1. Y3TeBr7 [Cm]: r2SCAN+rVV10 field gradient Vzz (Te) 2.10 ×10²¹ V/m², field gradient's asymmetry (Te) 0.43
2. Ag2AuSn4 [C2/m]: r2SCAN field gradient Vzz (Ag) 1.14 ×10²¹ V/m², field gradient's asymmetry (Ag) 0.38
3. CaLaNi6Pt2B2 [P6/mmm]: r2SCAN field gradient Vzz (B) -0.43 ×10²¹ V/m², field gradient's asymmetry (B) 0.00, quadrupole coupling size (B) 0.426 MHz, highest NQR line (B) 0.213 MHz
4. NaCm(CO3)2 [Pmc21]: r2SCAN field gradient Vzz (Na) 1.30 ×10²¹ V/m², field gradient's asymmetry (Na) 0.81, quadrupole coupling size (Na) 3.26 MHz, highest NQR line (Na) 1.80 MHz
5. Y6Ge3SeS2 [C2/m]: r2SCAN field gradient Vzz (Se) -3.62 ×10²¹ V/m², field gradient's asymmetry (Se) 0.32, field gradient Vzz (S) -1.61 ×10²¹ V/m², field gradient's asymmetry (S) 0.17, quadrupole coupling size (S) 2.71 MHz, highest NQR line (S) 1.36 MHz
6. CsRbP3 [Fmmm]: r2SCAN+rVV10 field gradient Vzz (Cs) 5.85 ×10²¹ V/m², field gradient's asymmetry (Cs) 0.55, quadrupole coupling size (Cs) 0.485 MHz, highest NQR line (Cs) 0.101 MHz, field gradient Vzz (Rb) 3.89 ×10²¹ V/m², field gradient's asymmetry (Rb) 0.31
7. LaScGe2 [Pnma]: r2SCAN field gradient Vzz (La) 7.04 ×10²¹ V/m², field gradient's asymmetry (La) 0.02, quadrupole coupling size (La) 35.1 MHz, highest NQR line (La) 7.51 MHz, field gradient Vzz (Sc) 0.84 ×10²¹ V/m², field gradient's asymmetry (Sc) 0.60
8. Zr3RhO [Cmcm]: r2SCAN field gradient Vzz (Rh) 12.3 ×10²¹ V/m², field gradient's asymmetry (Rh) 0.52, field gradient Vzz (O) -1.22 ×10²¹ V/m², field gradient's asymmetry (O) 0.24, quadrupole coupling size (O) 0.755 MHz, highest NQR line (O) 0.224 MHz
9. Zr2Ta3Ge4 [P21/c]: r2SCAN field gradient Vzz (Zr) 3.11 ×10²¹ V/m², field gradient's asymmetry (Zr) 0.37, quadrupole coupling size (Zr) 13.3 MHz, highest NQR line (Zr) 3.87 MHz
10. K2Ca(TeO3)2 [R-3m]: r2SCAN field gradient Vzz (K) -0.96 ×10²¹ V/m², field gradient's asymmetry (K) 0.00, quadrupole coupling size (K) 1.41 MHz, highest NQR line (K) 0.703 MHz, field gradient Vzz (Ca) -1.77 ×10²¹ V/m², field gradient's asymmetry (Ca) 0.00
11. Ra3V2S8 [R-3m]: r2SCAN+rVV10 field gradient Vzz (V) -1.63 ×10²¹ V/m², field gradient's asymmetry (V) 0.00, quadrupole coupling size (V) 2.05 MHz, highest NQR line (V) 0.438 MHz
12. NaAgTiBr6 [P312]: r2SCAN+rVV10 field gradient Vzz (Na) -0.057 ×10²¹ V/m², field gradient's asymmetry (Na) 0.00, quadrupole coupling size (Na) 0.144 MHz, highest NQR line (Na) 0.072 MHz, field gradient Vzz (Ag) 1.50 ×10²¹ V/m², field gradient's asymmetry (Ag) 0.00
13. Zr9Co2P4 [P4/mbm]: r2SCAN field gradient Vzz (Co) -0.75 ×10²¹ V/m², field gradient's asymmetry (Co) 0.41, quadrupole coupling size (Co) 7.66 MHz, highest NQR line (Co) 1.61 MHz, field gradient Vzz (P) 0.70 ×10²¹ V/m², field gradient's asymmetry (P) 0.78
14. BaHfOS2 [P4/mmm]: r2SCAN field gradient Vzz (S) -4.79 ×10²¹ V/m², field gradient's asymmetry (S) 0.41, quadrupole coupling size (S) 8.04 MHz, highest NQR line (S) 4.13 MHz
15. Sr2LaGaO [P4/mmm]: r2SCAN+rVV10 field gradient Vzz (Sr) -5.91 ×10²¹ V/m², field gradient's asymmetry (Sr) 0.29, quadrupole coupling size (Sr) 43.6 MHz, highest NQR line (Sr) 7.22 MHz, field gradient Vzz (La) -8.56 ×10²¹ V/m², field gradient's asymmetry (La) 0.00
16. CaYPd8B2 [P6/mmm]: r2SCAN field gradient Vzz (B) -0.62 ×10²¹ V/m², field gradient's asymmetry (B) 0.00, quadrupole coupling size (B) 0.610 MHz, highest NQR line (B) 0.305 MHz